First-principles data

| Compound | Symmetry | Method | Result |
|---|---|---|---|
| HfO$_6$Sc$_2$Sr | P4/mmm, #123 | MACE-MPA-0 (machine-learned potential) | cell volume V (Z = 1) 129.3 Å³ |
| Heusler ScPd2In | Fm-3m | GGA-PBEsol | unit cell volume 273.0 Å³; number of atoms in the cell 16 |
| Bi$_3$SbZr$_5$ | P6$_3$/mcm, #193 | MACE-MPA-0 (machine-learned potential) | unit-cell volume (18 atoms) 420.5 Å³; volume per atom 23.36 Å³ |
| CuH$_6$IrK$_2$ | P$\bar{3}$m1, #164 | r²SCAN | unit cell volume (10 atoms) 138.2 Å³ |
| Br$_6$MgNaNp | P$\bar{3}$1c, #163 | r2SCAN+U | unit cell volume 575.6 Å³; number of formula units Z 2 |
| ZrPtCu2 | P4/mmm | OFR2 | cell volume V 60.31 Å³; number of atoms in the cell 4; volume per atom 15.08 Å³ |
| BiInO$_2$Te | I4mm, #107 | LDA | unit-cell volume 183.0 Å³; number of formula units Z 2 |
| AlFePb | I4mm, #107 | WC | cell volume V (Z = 2) 105.6 Å³; volume per atom 17.61 Å³ |
| CoCrFeSn | F$\bar{4}$3m, #216 | LDA | unit cell volume 198.0 Å³; number of atoms in the cell 16 |
| Bi2MoO6 | Pca21 | r2SCAN+U | cell volume V (36 atoms) 501.8 Å³ |
| BiKO$_6$Zr$_2$ | Amm2, #38 | GGA-PBE | unit cell volume 296.6 Å³; number of atoms in the cell 20 |
| AlCa$_2$O$_6$Ta | I4/m, #87 | GGA-PBEsol | conventional cell volume 221.7 Å³; number of atoms in the cell 20 |
| elpasolite F$_6$GaKRb$_2$ | Fm$\bar{3}$m, #225 | r²SCAN | unit cell volume 681.2 Å³; number of atoms in the cell 40 |
| Sc$_2$Sn | I4/mmm, #139 | HISS | unit-cell volume 138.9 Å³; number of formula units Z 2; volume per atom 23.15 Å³ |
| NbPt$_2$SeTe$_5$ | P3m1, #156 | PBE+D3(BJ) | conventional cell volume (Z = 1) 218.5 Å³ |
| N$_3$Nb$_2$Zr | P$\bar{6}$m2, #187 | r²SCAN | unit cell volume (Z = 2) 132.8 Å³; volume per atom 11.07 Å³ |
| Al$_3$HgZn$_2$ | P$\bar{3}$m1, #164 | r²SCAN | unit cell volume (Z = 1) 100.8 Å³ |
| CGe$_3$Si$_2$Sn$_2$ | Cmm2, #35 | PBEsol+D3 | conventional cell volume 335.5 Å³; number of atoms in the cell 16 |
| BC$_3$Zr$_3$ | P4/mmm, #123 | HISS | cell volume 85.18 Å³; number of formula units Z 1 |
| NaSbSe2 | R-3m | GGA-PBEsol | cell volume (hexagonal axes) 304.0 Å³; number of atoms in the cell 12 |
| YIn2GaO6 | P-6m2 | MACE-MPA-0 (machine-learned potential) | volume of the conventional unit cell 136.4 Å³; number of atoms in the cell 10 |
| C$_2$GePb$_3$ | I$\bar{4}$m2, #119 | revPBE | volume of the unit cell (12 atoms) 288.7 Å³ |
| CrTa$_8$ | I4/mmm, #139 | PET-OMat-S (machine-learned potential) | conventional cell volume (Z = 2) 316.4 Å³ |
| Ni$_2$Pt$_7$ | P$\bar{3}$1m, #162 | r²SCAN | cell volume 131.0 Å³; number of atoms in the cell 9 |